compound & symmetry & method & result \\
\hline
TiFe$_3$O$_6$ & R3, #146 & MACE-MPA-0 (machine-learned potential) & cell volume V (hexagonal axes) 325.4 Å³; number of atoms in the cell 30 \\
ZnPbF$_6$ & R$\bar{3}$, #148 & r²SCAN+SOC & cell volume V (hexagonal axes) 331.1 Å³; number of formula units Z 3 \\
OsGe$_2$ & C2/m, #12 & r²SCAN & cell volume V 188.4 Å³; number of formula units Z 4 \\
TlBa$_2$SbO$_6$ & Fm$\bar{3}$m, #225 & r²SCAN & cell volume V 596.8 Å³; number of formula units Z 4 \\
LiHgPb$_2$ & P$\bar{3}$m1, #164 & r²SCAN & cell volume V (Z = 1) 104.1 Å³ \\
MgHgZn2Te3Se & Cm & r²SCAN & cell volume V (16 atoms) 476.8 Å³ \\
MnS & R-3m & PBE+rVV10L+U & cell volume V (hexagonal axes) 107.4 Å³; number of atoms in the cell 6 \\
MoPd5Ag2 & I4/mmm & MACE-MPA-0 (machine-learned potential) & cell volume V (Z = 2) 254.3 Å³ \\
trigonal Mo3IrRuAl3 & No. 156 & r²SCAN & cell volume V 124.7 Å³; number of atoms in the cell 8 \\
YbFCl & P4/nmm, #129 & WC & cell volume V 102.1 Å³; number of formula units Z 2; volume per atom 17.02 Å³ \\
Cd$_{11}$Pt(CN$_2$)$_{12}$ & C2/m, #12 & B3LYP & cell volume V 1312 Å³; number of atoms in the cell 96; volume per atom 13.67 Å³ \\
SiC & R3m, #160 & rev-vdW-DF2 & cell volume V (hexagonal axes, Z = 12) 272.5 Å³; volume per atom 11.35 Å³ \\